We ran HSEsol on orthorhombic CsRbWO4 (space group Pnma) and found that its volume is 21.4 Å³/atom. When Cu2ZnO3 (space group F222) (double counting: following, kelvin: 600) is calculated with PBEsol+DMFT at 600 K, the magnetic ions' share of the states at the poorer edge of the gap by DMFT, taken as 0 if there is no gap or a wide band sets it is 44 %. When trigonal TaNbN (space group P3m1) is calculated with AM05, the volume is 13.3 Å³/atom. When CsMnF4 (space group P4/n) is calculated with r²SCAN, the formation energy is -3.02 eV/atom. When a 2D sheet of tin selenide (SnSe) (+1.5% biaxial strain in its plane) is calculated with HSE, the computed smallest direct gap is 1.292 eV. We ran SevenNet-0 (machine-learned potential) on tetragonal Sr2ScTaO6 (space group P4/mmm) and found that its shear modulus (Hill average) is 82.39 GPa, its Young's modulus (Hill average) is 208.8 GPa, its elastic constant C11 is 312.4 GPa, its elastic constant C12 is 78.14 GPa, its elastic constant C13 is 74.68 GPa and its elastic constant C33 is 269.0 GPa. We ran r2SCAN+U on monoclinic Fe3O2F5 (space group C2) and found that its magnetisation is 0.00 T and its lead of parallel spins over the best other order is -186 meV per magnetic atom. When orthorhombic TaNiAs (space group Pnma) is calculated with r²SCAN, the density is 12.41 g/cm³, the cohesive energy is 5.61 eV/atom and the states at Fermi level is 0.12 per eV per atom.